We ran r2SCAN on Y12Co6Ag (space group Im-3) and found that its enthalpy of formation is -0.1 eV per atom.